{"formula": "GaAlPAs", "sg": "Fmm2", "xc": "GFN1-xTB (tight binding)", "volume of the unit cell [Å³]": 1422, "number of atoms in the cell": 64}
{"formula": "BeHgS2", "sg": "Pmc21", "xc": "PBEsol", "volume of the unit cell [Å³]": 151.4, "number of formula units Z": 2}
{"formula": "A15 trichromium silicide", "xc": "MACE-MPA-0 (machine-learned potential)", "volume of the unit cell [Å³]": 91.13, "number of formula units Z": 2}
{"formula": "Ge7Sn9", "sg": "P3m1", "xc": "PET-OMat-S (machine-learned potential)", "volume of the unit cell [Å³]": 494.2, "number of formula units Z": 1}
{"formula": "MoW2Nb2C5", "sg": "P3m1", "xc": "PBEsol", "volume of the unit cell (Z = 1) [Å³]": 106.5}
{"formula": "Al5N4P", "sg": "Imm2", "xc": "r2SCAN", "volume of the unit cell (20 atoms) [Å³]": 238.6, "volume per atom [Å³]": 11.93}
{"formula": "AlGaSe3", "sg": "Cm", "xc": "PBEsol", "volume of the unit cell [Å³]": 440.9, "number of formula units Z": 4, "volume per atom [Å³]": 22.04}
{"formula": "Mn4TiTaB2", "sg": "Amm2", "xc": "PBEsol", "volume of the unit cell [Å³]": 168.3, "number of atoms in the cell": 16}
{"formula": "Al2CdZn3P2N8", "sg": "P1", "xc": "HSE06", "volume of the unit cell (16 atoms) [Å³]": 172.9}
{"formula": "LiSe", "sg": "P-1", "xc": "WC", "volume of the unit cell [Å³]": 83.17, "number of atoms in the cell": 4}
{"formula": "Mg3Al", "sg": "I4/mmm", "xc": "PBEsol", "volume of the unit cell (8 atoms) [Å³]": 165.3}
{"formula": "Cr2Sb2Fe2O9", "sg": "P2_1/c", "xc": "PBE+U", "volume of the unit cell (30 atoms) [Å³]": 410.4}
{"formula": "Ge3HfO8", "sg": "Immm", "xc": "PBE", "volume of the unit cell [Å³]": 255.2, "number of formula units Z": 2}
{"formula": "LaCsP4O12", "sg": "P2_1", "xc": "r2SCAN", "volume of the unit cell (Z = 2) [Å³]": 594.4}
{"formula": "NiAs-type CrSb", "sg": "P63/mmc", "xc": "PBE", "volume of the unit cell (Z = 2) [Å³]": 81.87}
{"formula": "cadmium cyanamide", "sg": "R-3m", "xc": "PBEsol", "volume of the unit cell (hexagonal axes, 12 atoms) [Å³]": 157.1}